{"formula": "hexagonal CaZnOS (calcium zinc oxysulfide)", "sg": "No. 186", "xc": "r2SCAN meta-GGA", "E_b (hydrogenic donor) [meV]": 44.5, "effective donor Bohr radius a_D [angstrom]": 15.7, "static dielectric constant for point-charge screening": 10.3}